First-principles data

Calculations on K2SnH6 [#225] with r2SCAN0 yield a unit cell volume of 549.2 Å³ and a number of atoms in the cell of 36. With r2SCAN+rVV10, we obtain for ZnBe3ReN5 [#4] a unit-cell volume (20 atoms) of 190.2 Å³. With DFT (r2SCAN), we obtain for CuSi2P3 [Cmc21] a unit cell volume (24 atoms) of 427.9 Å³ and a volume per atom of 17.83 Å³. Calculations on Ca4Ti4O11 [#1] with DFT (r2SCAN) yield a unit cell volume (Z = 1) of 225.5 Å³. With DFT (r2SCAN), we obtain for AcRuSiH [#129] a volume of the conventional unit cell (8 atoms) of 147.8 Å³. Calculations on Zn2Hg2SSe3 [#156] with DFT (r2SCAN) yield a cell volume V of 201.5 Å³ and a number of formula units Z of 1. With BEEF-vdW, we obtain for Ca3Mg6Sb2NAs3 [#157] a cell volume V of 372.7 Å³, a number of formula units Z of 1 and a volume per atom of 24.85 Å³. With DFT (PBEsol), we obtain for Sc3GaN4 [#65] a unit cell volume of 172.3 Å³, a number of formula units Z of 2 and a volume per atom of 10.77 Å³. Calculations on Ruddlesden-Popper Sr4Ru3O10 [#139] with DFT (r2SCAN) yield a unit cell volume (34 atoms) of 436.9 Å³. With hybrid DFT (HSE06), we obtain for LaRuIrAsP [C222] a volume of the unit cell (20 atoms) of 368.3 Å³. Calculations on InAu2Bi [Amm2] with PET-OMat-S (machine-learned potential) yield a volume of the conventional unit cell of 198.8 Å³, a number of atoms in the cell of 8 and a volume per atom of 24.85 Å³. Calculations on SrBiFeMnO6 [#146] with DFT (PBE) yield a cell volume (hexagonal axes, Z = 3) of 361.9 Å³.